Calculated properties

When B1 CaO is calculated with r²SCAN+U, scaled to measurement, the r²SCAN+U emission energy Eem of Mn²⁺ is 2.04 eV. We ran r²SCAN+U, scaled to measurement on Ca1 Cs2 Ge1 O4 [#82] and found that its r²SCAN+U emission energy Eem of Mn²⁺ is 2.31 eV. We ran r²SCAN+U, scaled to measurement on okayamalite (Ca2SiB2O7) and found that its r²SCAN+U emission energy Eem of Mn²⁺ is 2.07 eV. When Mg2 N4 W1 Zn1 [#31] is calculated with r²SCAN+U, scaled to measurement, the r²SCAN+U emission energy Eem of Mn²⁺ is 2.20 eV.